DFT results

Q: What does r2SCAN meta-GGA give for Ba2Sr2Sn15 (space group R-3m)?
A: The average atomic basin volume of barium from Bader analysis is 30.5 Å^3, the average atomic basin volume of strontium from Bader analysis is 20.0 Å^3 and the average atomic basin volume of tin from Bader analysis is 32.7 Å^3.

Q: What does r2SCAN meta-GGA give for Ca5MoN5 (space group Pbcm)?
A: The number of interstitial electrons per formula unit is 0.30.

Task: estimate the r2SCAN meta-GGA result for Sc2CS (space group R-3m).
Answer: atomic volume 15.2 Å^3/atom

Q: What does r2SCAN meta-GGA give for LaTaO4 (lanthanum tantalate) (space group P21/c)?
A: The electric field gradient V_zz at La is 31.9 ×10²¹ V/m², the asymmetry parameter of the electric field gradient at La is 0.38, the absolute value of the nuclear quadrupole coupling constant of lanthanum is 159 MHz, the highest zero-field quadrupole resonance frequency of the La nuclei is 33.5 MHz, the electric field gradient V_zz at Ta is -34.8 ×10²¹ V/m² and the asymmetry parameter of the electric field gradient at Ta is 0.15.